r2SCAN+rVV10 gives AlP(100) (F$\bar{4}$3m) grown on CuSbS$_2$(001) (Pnma) a work of separation of 1.91 J/m², a shortest distance across of 2.13 Å and an interface dipole of 1.32 eV.

r2SCAN+rVV10 predicts that Fm-3m SrS(100) on Pca21 ZrO2(110) has a work of separation of 0.877 J/m², a shortest distance across of 2.46 Å and an interface dipole of -0.370 eV.

r2SCAN+rVV10 predicts that Ni(001) on BiOCl(001) (matlockite structure) (remark: this method failed a lab check: a work of adhesion's change between two substrates) has a work of separation of 0.66 J/m², a work of adhesion (at most twice the metal's surface energy) of 0.66 J/m² and a contact angle of 141 degrees.

r2SCAN+rVV10 predicts that LuRh$_2$(110) (Fd$\bar{3}$m) grown on DyNiSb(110) (F$\bar{4}$3m) (remark: this method failed a lab check: work of separation) has a work of separation of 3.05 J/m².

r2SCAN+rVV10 gives TiNiSn(110) (F$\bar{4}$3m) grown on AgAlSe$_2$(101) (I$\bar{4}$2d) a work of separation of 1.66 J/m², a shortest distance across of 2.39 Å and an interface dipole of -0.140 eV.

r2SCAN+rVV10 gives Y$_2$SiO$_5$($\bar{1}$11) with a Cu(001) overlayer (remark: this method failed a lab check: a work of adhesion's change between two substrates) a work of separation of 1.06 J/m², a work of adhesion (at most twice the metal's surface energy) of 1.06 J/m² and a contact angle of 119 degrees.

r2SCAN+rVV10 predicts that SiS$_2$(100) (Ibam) grown on SrCaSi(001) (Pnma) has a work of separation of 0.48 J/m², a shortest distance across of 2.25 Å and an interface dipole of 1.16 eV.

r2SCAN+rVV10 predicts that Zr-ended Zr$_2$SnC(0001) with a Nb(110) overlayer has a work of separation of 3.84 J/m², a work of adhesion (at most twice the metal's surface energy) of 3.84 J/m², a contact angle of 56.7 degrees and a spacing of 2.64 Å.

r2SCAN+rVV10 gives Pnma Sb2S3(100) on Immm RbO(011) a work of separation of 0.26 J/m², a shortest distance across of 3.34 Å and an interface dipole of 2.19 eV.

r2SCAN+rVV10 gives Cu(111) (Fm$\bar{3}$m) grown on Ta$_5$N$_6$(0001) (P6$_3$/mcm) a work of separation of 2.71 J/m², a shortest distance across of 2.68 Å and a contact potential of 0.81 eV.

r2SCAN+rVV10 predicts that TeO$_3$(01$\bar{1}$2) (R$\bar{3}$c) grown on Ga$_2$O$_3$(10$\bar{1}$1) (R$\bar{3}$c), coincidence cell 4 has a work of separation of 2.34 J/m², a shortest distance across of 1.80 Å and an interface dipole of 0.632 eV.

r2SCAN+rVV10 predicts that Ia-3 Mg3P2(100) on I-42d AgGaSe2(101) has a work of separation of 0.92 J/m², a shortest distance across of 2.24 Å and an interface dipole of -0.48 eV.

r2SCAN+rVV10 gives CdSiAs$_2$(101) (I$\bar{4}$2d) grown on Mg$_3$Nb$_6$O$_{11}$(01$\bar{1}$2) (P$\bar{3}$m1) a work of separation of 1.29 J/m², a shortest distance across of 2.56 Å and an interface dipole of 1.78 eV.

r2SCAN+rVV10 predicts that CsF(100) (Fm$\bar{3}$m) grown on RbSmS$_2$(0001) (R$\bar{3}$m) has a work of separation of 0.349 J/m², a shortest distance across of 2.56 Å and an interface dipole of 1.50 eV.

r2SCAN+rVV10 predicts that RbHoO$_2$(10$\bar{1}$4) (R$\bar{3}$m) grown on As$_2$Te$_3$(201) (C2/m) has a work of separation of 0.334 J/m², a shortest distance across of 2.24 Å and an interface dipole of -1.48 eV.

r2SCAN+rVV10 predicts that Fm-3m PbSe(110) on F-43m InAs(110) has a work of separation of 0.92 J/m², a shortest distance across of 2.71 Å and an interface dipole of -0.33 eV.

r2SCAN+rVV10 gives P63/mmc Zr2InN(0001) on P63mc Al4SiC4(10-10) (remark: this method failed a lab check: work of separation) a work of separation of 3.38 J/m².

r2SCAN+rVV10 gives Cs$_2$PbCl$_6$(111) (Fm$\bar{3}$m) grown on InN(0001)A (P6$_3$mc) a work of separation of 1.47 J/m² and a shortest distance across of 1.75 Å.

r2SCAN+rVV10 gives Pt(111) (Fm$\bar{3}$m) grown on Ga$_2$O$_3$(0001) (R$\bar{3}$c) (remark: this method failed a lab check: work of separation) a work of separation of 1.58 J/m².

r2SCAN+rVV10 predicts that AgCd$_2$GaS$_4$(010) (Pmn2$_1$) grown on Cu$_2$CdSiSe$_4$(010) (Pmn2$_1$) has a work of separation of 0.818 J/m², a shortest distance across of 2.25 Å and an interface dipole of 0.501 eV.

r2SCAN+rVV10 gives Fd-3m ZrW2(100) on P63mc GaN(11-20) (remark: this method failed a lab check: work of separation) a work of separation of 3.53 J/m².

r2SCAN+rVV10 predicts that LaLuO$_3$(100) (Pnma) grown on NaYS$_2$(10$\bar{1}$4) (R$\bar{3}$m), coincidence cell 2 has a work of separation of 1.03 J/m², a shortest distance across of 2.16 Å and an interface dipole of -0.250 eV.

r2SCAN+rVV10 gives Cu(111) (Fm$\bar{3}$m) grown on RuB$_2$(100) (Pmmn) a work of separation of 3.33 J/m², a shortest distance across of 2.04 Å and a contact potential of -0.292 eV.

r2SCAN+rVV10 predicts that As$_2$S$_3$(010) (P2$_1$/c) grown on NaHF$_2$(01$\bar{1}$2) (R$\bar{3}$m) has a work of separation of 0.20 J/m², a shortest distance across of 2.97 Å and an interface dipole of 0.10 eV.

r2SCAN+rVV10 gives Li$_3$N(10$\bar{1}$0) (P6/mmm) grown on MoTe$_2$(0001) (P6$_3$/mmc) a work of separation of 0.429 J/m², a shortest distance across of 2.86 Å and an interface dipole of -1.55 eV.

r2SCAN+rVV10 predicts that SrZn$_2$P$_2$(0001) (P$\bar{3}$m1) grown on Al$_2$O$_3$(0001) (R$\bar{3}$c) has a work of separation of 1.12 J/m², a shortest distance across of 2.03 Å and an interface dipole of 0.219 eV.

r2SCAN+rVV10 predicts that Hf$_2$S(0001) (P6$_3$/mmc) grown on KHoS$_2$(10$\bar{1}$4) (R$\bar{3}$m), coincidence cell 2 (remark: this method failed a lab check: work of separation) has a work of separation of 1.18 J/m².

r2SCAN+rVV10 gives WO$_3$(001) (P4/nmm) grown on BaO$_2$(001) (I4/mmm) a work of separation of 0.344 J/m², a shortest distance across of 2.73 Å and an interface dipole of 1.78 eV.

r2SCAN+rVV10 gives Pc Ag2ZnSiS4(010) on I4/mmm Bi2O2Te(101) a work of separation of 0.53 J/m², a shortest distance across of 2.52 Å and an interface dipole of 1.52 eV.

r2SCAN+rVV10 gives InGaP$_2$(112) (P$\bar{4}$m2) [zincblende (110)] grown on WSe$_2$(0001) (P6$_3$/mmc) a work of separation of 0.268 J/m², a shortest distance across of 3.42 Å and an interface dipole of 0.116 eV.

r2SCAN+rVV10 predicts that Nb-ended Nb$_2$AlC(0001) with a TiN(001) overlayer has a work of separation of 2.99 J/m², a work of adhesion (at most twice the metal's surface energy) of 2.99 J/m², a contact angle of 47 degrees and a spacing of 2.20 Å.

r2SCAN+rVV10 gives NiSb(10$\bar{1}$1) (P6$_3$/mmc) grown on MnPt(001) (P4/mmm) a work of separation of 3.27 J/m², a shortest distance across of 2.56 Å and a contact potential of -0.71 eV.